In the lab, CsBr (Pm-3m) shows a band gap of 7.3 eV. With r2SCAN+D3(BJ), we obtain for CsBr (space group No. 194) a calculated E_g of 4.68 eV.

With optB88-vdW, we obtain for K2MgCl4 (space group I4/mmm) a calculated E_g of 4.97 eV.

Measurements on Li3Sb (P63/mmc) find a band gap of 1.0 eV (hexagonal, n-type photocathode). Calculations on α-Li₃Sb with DFT-PBE yield a calculated E_g of 0.49 eV.

Experiment gives BeS (F-43m) a band gap of 5.5 eV. Calculations on zinc-blende BeS (space group No. 216) with HSE06@PBE yield a calculated E_g of 4.06 eV.